Calculated properties

* GaSeI (Pca21): HSE calculated least direct gap 2.93 eV, calculated band gap with spin-orbit coupling 2.64 eV, calculated least direct gap with spin-orbit coupling 2.64 eV
* strontium calcium lead sulfide Sr2CaPbS4 (P2/m): HSE calculated least direct gap 3.25 eV, calculated band gap with spin-orbit coupling 2.81 eV, calculated least direct gap with spin-orbit coupling 2.89 eV
* Ag2AlF5 (Immm): HSE calculated least direct gap 3.60 eV, calculated band gap with spin-orbit coupling 3.46 eV
* Gd2MgZrO6 (Ibca): HSE calculated least direct gap 5.17 eV, density 6.31 g/cm³, energy above competing phases 105 meV/atom
* NaInSn2 (P212121): HSE calculated least direct gap 0.83 eV, calculated band gap with spin-orbit coupling 0.46 eV
* rubidium nickel sulfide Rb2Ni3S4 (Fmmm): r²SCAN calculated least direct gap 1.20 eV
* strontium tin telluride SrSn4Te5 (Immm): r2SCAN+rVV10 calculated least direct gap 0.54 eV, calculated band gap with spin-orbit coupling 0.32 eV
* Tl2CN2 (P-1): HSE calculated least direct gap 2.45 eV, calculated band gap with spin-orbit coupling 2.02 eV, calculated least direct gap with spin-orbit coupling 2.28 eV